DFT results

When NiV₂F₁₂ (#4) is calculated with r²SCAN+U+rVV10, the E_exfol is 13.8 meV/Å².
When GdBiTe₃ (#160) is calculated with r²SCAN+rVV10, the E_exfol is 21.6 meV/Å² and the exfoliation energy excluding the vdW contribution is 7.36 meV/Å².
We ran r²SCAN+rVV10 on GePTe (Pnna) and found that its E_exfol is 14.7 meV/Å², its energy of exfoliation is 63 meV/atom and its exfoliation energy relative to a lower-energy bulk stacking is 15.1 meV/Å².
When TaBSe (#166) is calculated with r²SCAN+D4, the E_exfol is 19.7 meV/Å² and the exfoliation energy excluding the vdW contribution is 4.69 meV/Å².
When C₁₇H₁₃CuN₃O₆ (#5) is calculated with r²SCAN+rVV10, the E_exfol is 18.1 meV/Å², the energy of exfoliation is 38 meV/atom, the rigid-layer exfoliation energy is 23.3 meV/Å² and the ionisation energy I of the free-standing layer is 4.79 eV.
When Ba6PtP2 (C2/m) is calculated with r²SCAN+rVV10, the E_exfol is 35.3 meV/Å², the energy of exfoliation is 217 meV/atom, the density of states D(EF) of the free-standing layer is 0.94 per eV per atom, the monolayer WF is 2.71 eV and the single-layer thickness (outermost atoms, center to center) is 3.47 Å.